DFT results

| Crystal | Space group | System | Theory | Remark | Result |
|---|---|---|---|---|---|
| C18H8N4Te2 | C2/m | -1% biaxial strain in the (001) plane | rVV10 | - | density of states within about 0.4 eV of the Fermi level 0.160 states/eV per atom; energy relative to the unstrained cell 0.341 meV/atom; mean in-plane stress, positive in tension -0.501 GPa |
| Hf₂CSe | R3m, rhombohedral | - | GGA-PBEsol | - | density of states within about 0.4 eV of the Fermi level 0.146 states/eV per atom |
| Mg₂Ga | P31c, trigonal | Ge(Ga) (9-fold site), 1 in 18 | mBEEF | doubtful: the cells may differ in a second way, such as a distortion that only some of them made, so their differences needn't come from the stated change | density of states within about 0.4 eV of the Fermi level 0.325 states/eV per atom |
| Y₅Ge₃ | P6₃/mcm, hexagonal | Al(Ge), 1 in 12 | GGA-PBEsol | - | density of states within about 0.4 eV of the Fermi level 0.675 states/eV per atom |
| Ag₄InBi₃Sb₄ | Pm, monoclinic | on the lattice of Ag4InSn3Sb4 | GGA-PBEsol | - | density of states within about 0.4 eV of the Fermi level 0.410 states/eV per atom |
| Mg₃Ru₃Ga₂B | P31m, trigonal | Mn(Mg), 1 in 9 | GGA-PBEsol | - | density of states within about 0.4 eV of the Fermi level 0.558 states/eV per atom; spin polarisation near the Fermi level 4.08 %; net spin moment of the cell 3.037 μB; largest spin moment on one atom 2.812 μB |
| Nb₄VRu | P4/mmm, tetragonal | - | HSE | - | density of states within about 0.4 eV of the Fermi level 0.713 states/eV per atom |
| YScZnIn | P-43m, cubic | - | r²SCAN | - | density of states within about 0.4 eV of the Fermi level 0.607 states/eV per atom; energy relative to the F-43m order -8.288 meV/atom |
| tr6-CaSi₂ | - | neutral V(Ca), 24-atom cell | optB86b-vdW | doubtful | density of states within about 0.4 eV of the Fermi level 0.196 states/eV per atom |
| NbPt₅Pd₂ | I4/mmm, tetragonal | Ta(Nb), 1 in 5 | r2SCAN+D3(BJ) | - | density of states within about 0.4 eV of the Fermi level 0.798 states/eV per atom |
| SnGe₄C | I-4m2, tetragonal | P(Ge) (next to 2 Ge and 2 Sn), 1 in 20 | r²SCAN | - | density of states within about 0.4 eV of the Fermi level 0.157 states/eV per atom |
| Pt2Si3 | P63/mmc | Fe substituting for Si (6-fold site), 4.17% Fe | HSE12s | - | density of states within about 0.4 eV of the Fermi level 0.223 states/eV per atom; spin polarisation near the Fermi level 4.13 %; net spin moment of the cell 3.681 μB; largest spin moment on one atom 3.721 μB |